First-principles data

r2SCAN run on Zr4Zn2C (Fd-3m) finished: ΔE_f = -0.47 eV/atom
r²SCAN+rVV10 run on FeAl3Si2(001) (Pbcn)/ZnTe(100) (F-43m) (remark: this method failed a lab check: work of separation) finished: work per unit area to separate the interface into two free surfaces = 1.50 J/m^2
r2SCAN run on GeSi5 (C222), biaxial ε_∥ = -1.5%, (001) plane finished: mean atomic volume = 20.1 A^3/atom
r2SCAN run on Nd4O4Se3 (Amm2) finished: powder SHG coefficient = 27.3 pm/V, largest nonlinear optical coefficient d with fundamental and second harmonic polarised in the same direction = 48.7 pm/V, Miller coefficient = 0.109 pm/V
r²SCAN+rVV10 run on AlScSe3 (Pnma) finished: absolute value of the nuclear quadrupole coupling constant of aluminum = 1.67 MHz, highest nuclear quadrupole resonance frequency of aluminum = 0.459 MHz
r2SCAN run on B2 CoFe (Pm-3m), neutral Co-site vacancy (V_Co), under cobalt-rich conditions finished: formation energy of the unrelaxed defect = 2.22 eV, variation of the total magnetic moment = -2.2 μ_B
r²SCAN+SOC run on MgZnSn2As4 (I-4), holes (remark: The undoped crystal's own electrons and holes change the coefficient by 10 μV/K or more up to 10¹⁹ per cm³ at 900 K, and the second set's often at heavier doping and lower temperature too. Those values hang on the gap, and on giving electrons and holes the same relaxation time. r2SCAN usually makes a gap too narrow. HSE06 gives these bands a gap of 0.93 eV) finished: highest power factor normalised by the relaxation time at 300 K = 8.7 ×10¹⁰ W/(m K² s), highest power factor normalised by the relaxation time at 600 K = 30 ×10¹⁰ W/(m K² s), highest power factor normalised by the relaxation time at 900 K = 57 ×10¹⁰ W/(m K² s)
r2SCAN run on TaCrAgS4 (Imma) (remark: metallic, and in good metals electrons carry most of the heat) finished: bulk modulus divided by modulus of rigidity = 3.36, longitudinal sound velocity = 4.52 km s⁻¹, transverse acoustic velocity = 2.09 km s⁻¹, average acoustic velocity = 2.35 km s⁻¹, Debye temp. = 259 K, κ_ph,min = 0.66 W/m·K
HSE06 run on CoMn15Ca8P16 (P1) finished: calculated band gap = 1.28 eV
r2SCAN run on cubic ZrO2 (Fm-3m) finished: compression modulus = 257 GPa [lab value: ZrO2 (cubic, Fm-3m): bulk modulus = 239 GPa (film, nanostructure, nanocrystalline, 5-10 nm grains, stabilizer-free, derived from indentation, nanoindentation)]
r²SCAN+rVV10 with HSE06 band edges run on Fddd InOF(101) on Imma SiB3(010) finished: VBO (InOF relative to SiB3) = -2.18 eV, CBO (InOF relative to SiB3) = -1.22 eV
r2SCAN run on Cu2Ni5Cr (I4/mmm) finished: saturation magnetization = 0.57 T, spin polarization at the Fermi level = -24 %
r²SCAN+rVV10 run on Cmcm HfSi2(010) on P63mc AlN(10-10), fit 2 (remark: this method failed a lab check: work of separation) finished: work per unit area to separate the interface into two free surfaces = 2.12 J/m^2
SCAN run on PtSi4 (Ccce) finished: calculated band gap = 0.00 eV
PBEsol run on L21 AlFeCo2, biaxial ε_∥ = +2.4%, (110) plane finished: net spin moment = 1.24 Bohr magnetons per atom [lab value: unstrained AlFeCo2 (Fm-3m): saturation moment per atom = 1.32 μB (low temperature compared to Tc, SQUID magnetometry)]
r2SCAN run on PtIrSc2 (P4/mmm) finished: net spin moment = 0.00 Bohr magnetons per atom
r²SCAN+rVV10 run on CrRbP2Se2S5 (C2) finished: ΔE_f = -0.67 eV/atom
HSE06 run on Tl2SnB2O6 (R-3m) finished: calculated band gap = 4.66 eV
HSE06 run on argutite (germanium dioxide), Si-Al pair (Si_Ge–Al_Ge) finished: pair binding energy for p-type limit, E_F = E_v (energy cost of separating the pair) = 0.17 eV, pair binding energy for E_F = E_v + E_g/2 (energy cost of separating the pair) = 0.00 eV, pair binding energy for n-type limit, E_F = E_c (energy cost of separating the pair) = 0.00 eV, pair binding energy for neutral defects (energy cost of separating the pair) = 0.17 eV
BEEF-vdW run on Cr2AlC MAX phase (P63/mmc) finished: c33 = 353 GPa, c44 = 130 GPa, c66 = 136 GPa
PBEsol run on V2Sr3O6 (I4/mmm) (remark: doubtful) finished: c44 = 65.21 GPa, Poisson's ratio (Hill) = 0.253, longitudinal sound velocity v_l (polycrystalline) = 6.696 km s⁻¹, polycrystalline shear wave velocity = 3.849 km s⁻¹, Debye characteristic temperature from elastic data = 539.6 K
r²SCAN+rVV10 run on CdCuCs2Br6 (I4/mmm) finished: m_e* = 3.00 m0
PET-OMat-S (machine-learned potential) run on NiCuLaGe2 (I-4m2) finished: Voigt–Reuss–Hill shear modulus = 48.36 GPa, Young's modulus (Voigt–Reuss–Hill average) = 124.7 GPa, c11 = 167.3 GPa, c12 = 52.06 GPa, c13 = 75.32 GPa, c33 = 146.2 GPa
r²SCAN+rVV10 with HSE06 band edges run on gallium(II) sulfide (R-3m), O atom occupying a S lattice site (O_S), Δμ at the growth limit of lowest defect ΔH_f finished: formation energy (E_F = E_g/2) = 0.71 eV
r²SCAN+rVV10 run on ZnCN2(100) (I-42d)/MnPS3(001) (C2/m) finished: work per unit area to separate the interface into two free surfaces = 0.29 J/m^2, shortest distance across the interface = 2.52 Å, potential step due to the interface dipole = 0.90 eV
r²SCAN+rVV10 run on Cs2CePmS4 (P2/m) (remark: 4f levels left out) finished: calculated band gap = 0.55 eV
r2SCAN run on Ir3Mo2B5 (Imm2) finished: average Bader charge of Mo = 1.12 e, average Bader charge of Ir = -0.48 e, average Bader charge of B = -0.16 e
r²SCAN+rVV10 run on ZrSe4 (P2_1/m) finished: ΔE_f = -0.91 eV/atom
r²SCAN+U run on Fe3MnBi4O12 (P1) finished: electron effective mass at 2° from the a axis = 3.8 m0, conduction-band effective mass 10° off the ac-plane normal = 11 m0
MS2 run on MgAgAs-type PtTiGe, at 12 GPa finished: mean atomic volume = 16.3 A^3/atom
r²SCAN with HSE06 band edges run on CuPt-ordered AlGaAs2 (R3m), Al interstitial (Al_i) finished: charge-state transition level (1+/0) referenced to the VBM = 1.70 eV, charge-state transition level (1+/0) under the CBM = 0.01 eV
r2SCAN run on Ga3Co4Sc2 (C2/m) finished: minimum Co–Co interatomic distance = 2.38 Å, shortest Co–Ga bond length = 2.41 Å, shortest Sc–Co bond length = 2.54 Å